Compound	Space group	Functional	Remark	Result
alpha-GaN	-	GGA-PBE	-	unit-cell volume 47.06 Å³; number of atoms in the cell 4
SnSi3	Fmm2	GGA-PBEsol	-	unit cell volume (16 atoms) 392.5 Å³
YFe2SiGe	I4mm	PET-OMat-S (machine-learned potential)	-	unit cell volume 154.7 Å³; number of formula units Z 2; volume per atom 15.47 Å³
Sr2CaIn2As4	C2/m	CAM-B3LYP	-	volume of the unit cell (18 atoms) 542.8 Å³
AgAlTiSe4	I-4	GGA-PBEsol	-	conventional cell volume (Z = 2) 351.6 Å³; volume per atom 25.11 Å³
TiRu6Ga5	Cmmm	r²SCAN	-	volume of the unit cell 326.6 Å³; number of atoms in the cell 24; volume per atom 13.61 Å³
BaSrTi2O6	Amm2	rigid-ion Morse (force field)	doubtful	volume of the unit cell (20 atoms) 249.0 Å³
ZnNiMoO(PO4)2	Pnma	r2SCAN+U	-	cell volume V 674.2 Å³; number of atoms in the cell 56; volume per atom 12.04 Å³
KTlI2	P-3m1	GGA-PBE	-	volume of the conventional unit cell (4 atoms) 184.3 Å³
CoPtF6	R-3	r²SCAN	-	unit cell volume (hexagonal axes, 24 atoms) 294.2 Å³; volume per atom 12.26 Å³
YCoH6	R-3m	SevenNet-l3i5 (machine-learned potential)	-	unit cell volume (hexagonal axes) 175.5 Å³; number of atoms in the cell 24
HfPtSi	Pnma	DFT-LDA	-	cell volume 185.8 Å³; number of formula units Z 4; volume per atom 15.48 Å³
Cs2Pb2ClBr5	Fmm2	r²SCAN	-	unit-cell volume (40 atoms) 1578 Å³
Pb2O3	P2/m	r²SCAN	-	volume of the conventional unit cell (30 atoms) 505.2 Å³
Sc2GeTe	P3m1	OFR2	-	volume of the unit cell (8 atoms) 184.7 Å³
LiHg2Si2	P4/mbm	MACE-MPA-0 (machine-learned potential)	-	volume of the unit cell (10 atoms) 199.0 Å³; volume per atom 19.90 Å³
Li6PbSi2	P-3m1	GGA-PBEsol	-	cell volume (Z = 1) 141.6 Å³
Ba8SnGe3P8	P1	GGA-PBEsol	-	volume of the conventional unit cell 586.7 Å³; number of formula units Z 1
Ba2ZrHfO6	P4/mmm	GGA-PBE	-	unit cell volume 149.9 Å³; number of formula units Z 1; volume per atom 14.99 Å³
SrCaTe2	P-3m1	r²SCAN	-	volume of the unit cell 420.5 Å³; number of formula units Z 3; volume per atom 35.04 Å³
Mn2Au3Al	Cmmm	r²SCAN	-	cell volume V 391.2 Å³; number of atoms in the cell 24
Rb2Zn2O3	P2_1/c	HSE	-	unit cell volume (14 atoms) 223.4 Å³
HfSi3C2Ge2	R3m	PET-OMat-S (machine-learned potential)	-	unit cell volume (hexagonal axes) 363.9 Å³; number of atoms in the cell 24; volume per atom 15.16 Å³
Ga2InB3AsSb5	Pmm2	GGA-PBEsol	-	volume of the unit cell 273.6 Å³; number of formula units Z 1; volume per atom 22.80 Å³